Ni–Hf–P metallic glass (45 at.% Ni, 31 at.% Hf and 24 at.% P) by DFT (r2SCAN) (remark: a learned potential made the glass) → density 10.4 g/cm^3
Pd2SiS4 (space group P4/nmm, No. 129) by rev-vdW-DF2 → density 4.28 g/cm^3, E_compound − E_competing phases 58 meV atom⁻¹
NiMn5N5 (space group P4/nmm, No. 129) by DFT (r2SCAN) → density 6.46 g/cm^3, E_compound − E_competing phases 3 meV atom⁻¹, cohesion energy 4.60 eV/atom, DOS at the Fermi level 0.21 per eV per atom
Mn2AlSi (space group I4/mmm, No. 139) by DFT (r2SCAN) → density 5.32 g/cm^3
PbGaAlS4 (space group P4/nbm, No. 125) by hybrid DFT (HSE06) → density 4.351 g/cm^3, mean nearest-neighbour (NN) spacing 2.386 Å, unit cell dimension a 7.437 Å, cell parameter along the c axis 5.964 Å, mean distance between the lead site and the 8 closest atoms 3.138 Å
Cu7Cd6 (space group I-43m, No. 217) by DFT (r2SCAN) → density 9.14 g/cm^3, cohesion energy 2.55 eV/atom, DOS at the Fermi level 0.398 per eV per atom
In4Ga3P5As2 (space group R3m) by DFT (r2SCAN) → density 5.875 g/cm^3, mean nearest-neighbour (NN) spacing 2.649 Å, unit cell dimension a 3.797 Å, cell parameter along the c axis 66.08 Å, mean distance between the arsenic site and the 6 closest atoms 2.796 Å
SrBeO2 (space group P3121, No. 152) by DFT (r2SCAN) → density 4.49 g/cm^3, E_compound − E_competing phases 42 meV atom⁻¹, cohesion energy 5.76 eV/atom
amorphous Hf71Al19Zr10 oxynitride with 22% N by r2SCAN+rVV10 (remark: a learned potential made the glass) → density 8.464 g/cm^3, Young's modulus 156.757 GPa, average coordination number of the cations 5.936, bond length averaged over all bonds 2.090 Å, formation energy -3.155 eV/atom
VNiB (space group Pnma, No. 62) by DFT (r2SCAN) → density 7.09 g/cm^3, E_compound − E_competing phases 37 meV atom⁻¹, cohesion energy 5.75 eV/atom, DOS at the Fermi level 0.19 per eV per atom
CoRhAg2Te8 (space group C2/m, No. 12) by DFT (r2SCAN) → density 7.293 g/cm^3, mean nearest-neighbour (NN) spacing 2.625 Å, unit cell dimension a 10.59 Å, lattice constant b 8.058 Å, cell parameter along the c axis 9.050 Å, conventional-cell β 124.5 °
LaPtAu2 (space group I4/mmm, No. 139) by DFT (r2SCAN) → density 14.55 g/cm^3, mean nearest-neighbour (NN) spacing 2.996 Å, unit cell dimension a 4.237 Å, cell parameter along the c axis 9.252 Å, mean distance between the platinum site and the 12 closest atoms 3.090 Å
ZrTi2Nb6 (space group C2/m, No. 12) by DFT (r2SCAN) → density 7.49 g/cm^3
NbIn5Al (space group Pmm2, No. 25) by DFT (r2SCAN) → density 6.99 g/cm^3, cohesion energy 3.22 eV/atom, DOS at the Fermi level 0.46 per eV per atom
indium(I) chloride (space group F-43m, No. 216) by r2SCAN+rVV10 → density 2.91 g/cm^3, E_compound − E_competing phases 265 meV atom⁻¹, cohesion energy 2.73 eV/atom; vs lab value: InCl (P213): density = 4180 kg/m³ (298 K), cohesive energy = 2.95 eV per atom
BaAgZnO3 (space group Cm, No. 8) by DFT (r2SCAN) → density 5.92 g/cm^3, E_compound − E_competing phases 86 meV atom⁻¹, cohesion energy 4.02 eV/atom, DOS at the Fermi level 0.16 per eV per atom